First-principles data

compound & symmetry & system & functional & D(E) averaged from about 0.4 eV below to about 0.4 eV above E$_{F}$ [states/eV per atom] \\
\hline
ordered Mo$_{0.5}$W$_{1.5}$N & Pmm2, no. 25 & - & LAK & 0.330 \\
Ce1 Ni1 Zn1 & P$\bar{6}$2m, no. 189 & neutral Ni vacancy (V$_\text{Ni}$) (6-fold site), 27-atom cell & hybrid DFT (HSE06) & 0.775 \\